We ran TM on Cs3TlIn2O6 [C2/m] and found that its cell volume (24 atoms) is 417.9 Å³. We ran r²SCAN+rVV10 on La$_{12}$Ni$_3$Zn$_4$ [R3, #146] and found that its unit cell volume (hexagonal axes) is 1598 Å³ and its number of formula units Z is 3. We ran r2SCAN on Ca$_2$PdAs [Cmcm, #63] and found that its unit-cell volume is 423.4 Å³ and its number of atoms in the cell is 16. When C$_5$P$_4$ [R3c, #161] is calculated with LDA (remark: doubtful: it relaxed to a cell whose proportions differ from the given one's by over 8%), the cell volume (hexagonal axes) is 914.8 Å³ and the number of formula units Z is 6. We ran vdW-DF on In$_3$AlPAs$_3$ [Cm, #8] and found that its unit cell volume is 460.3 Å³ and its number of formula units Z is 2. When NbCo$_3$Al$_2$ [P4/mmm, #123] is calculated with PBEsol, the conventional cell volume is 72.18 Å³ and the number of atoms in the cell is 6. We ran r2SCAN on Zr$_6$CoSb$_2$ [P$\bar{6}$2m, #189] and found that its unit-cell volume (9 atoms) is 191.2 Å³. We ran r²SCAN+rVV10 on Na2LiAgTe2 [Pmc21] and found that its volume of the conventional unit cell is 288.4 Å³ and its number of atoms in the cell is 12. When Nb6Cr [C2/m] is calculated with r2SCAN, the unit cell volume is 239.4 Å³ and the number of atoms in the cell is 14. We ran revPBE on HfZr [P$\bar{6}$m2, #187] and found that its volume of the unit cell (2 atoms) is 46.77 Å³. When InB$_3$N$_2$As$_2$ [P3m1, #156] is calculated with r²SCAN+rVV10, the volume of the conventional unit cell (8 atoms) is 101.5 Å³. We ran SevenNet-0+D3(BJ) (machine-learned potential) on As$_2$Se$_3$ [P2$_1$/c, #14] and found that its unit cell volume (20 atoms) is 467.1 Å³. When Ni$_2$RhAl$_5$ [P2, #3] is calculated with PBEsol, the conventional cell volume is 106.4 Å³ and the number of atoms in the cell is 8. We ran r2SCAN on HfSiC$_2$ [P6$_3$mc, #186] and found that its cell volume (Z = 2) is 105.0 Å³ and its volume per atom is 13.12 Å³. When CaCo$_3$Ti$_4$O$_{12}$ [Im$\bar{3}$, #204] is calculated with r²SCAN+U, the cell volume (Z = 2) is 413.2 Å³. We ran PET-OMAD-S+D3(BJ) (machine-learned potential) on Cd$_4$HgTe$_2$Se$_3$ [Cm, #8] and found that its unit cell volume is 591.8 Å³ and its number of formula units Z is 2.